First-principles data

Mg₁₁Ir₂ in I4̄3m; DFT (r2SCAN); K_0 63 GPa
Rb₆Ba₄Cu₁₂Se₁₃ in Im3̄; hybrid DFT (HSE06); theoretical E_g^dir 1.79 eV; theoretical band gap including spin-orbit coupling 1.75 eV
CaAgZnSi2 in I-4m2; DFT (r2SCAN); K_0 82 GPa
Sn₃S₂Se₂Te₂ in P3m1; rev-vdW-DF2; average DOS within approximately ±0.2 eV of the Fermi level 0.330 states/eV per atom
Ca₂Mg₃Si₄ in C2/m; DFT (r2SCAN); calcium 3d density of states at the Fermi energy per eV per calcium atom 0.38; silicon 3p density of states at the Fermi energy per eV per silicon atom 0.19
Cs₂Gd₆N₂Te₇ in C2/m; r2SCAN+rVV10; V/N 33.2 Å³ per atom
Ti₄N₃ in I4/mmm; DFT (r2SCAN); shear elastic modulus 113 GPa; elastic modulus 295 GPa; ν 0.30; mass density 5.15 g cm⁻³; B 247 GPa; universal anisotropy factor A_U 0.67
velikite (Cu₂HgSnS₄), aluminum substituting for copper (AlCu), on 1 of 8 sublattice sites; DFT (LDA) (remark: doubtful: it includes the strain energy of another functional's geometry); substitutional energy -0.10 eV
PaPuV₂O₈ in P1; DFT (r2SCAN); V/N 11.7 Å³ per atom
Er4YAl15 in R-3m; DFT (r2SCAN); g(E_F) 0.28 per eV per atom
HfTa₂N in P4/nmm; DFT (r2SCAN); shear elastic modulus 82 GPa; elastic modulus 220 GPa
Al₂VBr₈ in C2/m; r2SCAN+U+rVV10; ΔE_f -1.23 eV atom⁻¹
MgHgO2 in R-3m, Hg vacancy; r2SCAN with HSE06 band edges; ZPL (h⁺ capture at q = 0) 1.81 eV
double perovskite Ca₂AlTaO₆; DFT (r2SCAN); mean vibrational wavenumber of the Ca sublattice 210 1/cm; mean vibrational wavenumber of the Al sublattice 407 1/cm; mean vibrational wavenumber of the Ta sublattice 190 1/cm; mean vibrational wavenumber of the O sublattice 452 1/cm
In₂Ga₂AsP₃ in R3m; hybrid DFT (HSE06); V/N 23.9 Å³ per atom
CaSbO2Cl in P21/m, +2% biaxial strain in the (001) plane, other dimensions held; DFT-PBEsol; lowest ω_opt(Γ) (< 0 if imaginary) 75.71 1/cm; average high-frequency dielectric constant 3.942; direction-averaged n(0) 1.985